PET-MAD (a learned potential that was trained on r2SCAN), at its own relaxed structure and not DFT's gives B2 ZrRu (Pm-3m) a conventional cell volume (2 atoms) of 34.98 Å³.

r2SCAN+rVV10 gives γ-silver sulfide iodide a conventional cell volume (hexagonal axes) of 344.8 Å³ and a number of formula units Z of 3.

DFT (PBE) predicts that trigonal Ag2Sn3 (P-3m1) has a conventional cell volume of 126.3 Å³, a number of atoms in the cell of 5 and a volume per atom of 25.26 Å³.

DFT (r2SCAN) gives orthorhombic CuF4Li2 (Cmce) a conventional cell volume of 298.5 Å³, a number of formula units Z of 4 and a volume per atom of 10.66 Å³.

DFT (PBE) predicts that trigonal PtRu4 (P-3m1) has a conventional cell volume (Z = 2) of 141.6 Å³.

DFT (r2SCAN) gives monoclinic As6LaY5 (C2/m) a conventional cell volume (Z = 2) of 613.2 Å³ and a volume per atom of 25.55 Å³.

GFN1-xTB (tight binding) gives Ga2Al2SbAs3 (P3m1) a conventional cell volume (8 atoms) of 190.4 Å³ and a volume per atom of 23.80 Å³.

EAM (force field) predicts that hexagonal AlTa (P-6m2) (remark: doubtful: it relaxed to a cell whose proportions differ from the given one's by over 8%) has a conventional cell volume of 35.13 Å³ and a number of formula units Z of 1.

MACE-MPA-0 (machine-learned potential) gives tetragonal InTiZr4 (P4/mmm) a conventional cell volume of 132.0 Å³, a number of atoms in the cell of 6 and a volume per atom of 21.99 Å³.

DFT (PBEsol) gives monoclinic CdMgY2Zn3 (Cm) a conventional cell volume of 285.5 Å³ and a number of atoms in the cell of 14.

MACE-MPA-0+D3(BJ) (machine-learned potential) predicts that P-gold(I) bromide has a conventional cell volume of 219.6 Å³ and a number of atoms in the cell of 8.

PET-OMat-S (machine-learned potential) gives Cs2KCu3As2 (R-3m) a conventional cell volume (hexagonal axes) of 724.9 Å³ and a number of atoms in the cell of 24.

SevenNet-l3i5 (machine-learned potential) gives trigonal F6Fe2Pb (P-31m) (remark: doubtful: it relaxed to a cell whose proportions differ from the given one's by over 8%) a conventional cell volume (Z = 1) of 140.8 Å³.

revPBE+D3 gives monoclinic Cr2K3P3S12 (P2_1/c) (remark: it relaxed far from the starting structure) a conventional cell volume of 1934 Å³ and a number of formula units Z of 4.

rev-vdW-DF2 gives monoclinic AlBP2 (C2/m) a conventional cell volume (Z = 8) of 483.9 Å³.

DFT (LDA) predicts that monoclinic LuO3Y (P2/m) has a conventional cell volume of 125.4 Å³ and a number of atoms in the cell of 10.

r2SCAN+rVV10 gives monoclinic BiCr2O8Rb (C2/m) a conventional cell volume of 410.9 Å³ and a number of atoms in the cell of 24.

non-SCC DFTB (tight binding) gives β-silicon nitride a conventional cell volume (Z = 2) of 146.5 Å³ and a volume per atom of 10.46 Å³.

GFN1-xTB (tight binding) predicts that hexagonal MoNbS4 (P-6m2) has a conventional cell volume of 102.2 Å³, a number of atoms in the cell of 6 and a volume per atom of 17.04 Å³.

DFT (r2SCAN) gives rhombohedral O12Sc6Te (R-3) a conventional cell volume (hexagonal axes, Z = 3) of 651.7 Å³.

r2SCAN+D4 gives monoclinic AsLiSSe (Cc) a conventional cell volume (16 atoms) of 329.8 Å³.

N12 predicts that tetragonal MnNbSb (P4/nmm) has a conventional cell volume of 99.71 Å³ and a number of formula units Z of 2.

PET-OMat-S (machine-learned potential) predicts that trigonal CaMg2Sb2 (P-3m1) has a conventional cell volume (5 atoms) of 144.4 Å³.

DFT (PBEsol) predicts that cubic GeMnVW (F-43m) (remark: not the ground state; doubtful) has a conventional cell volume of 211.6 Å³, a number of atoms in the cell of 16 and a volume per atom of 13.22 Å³.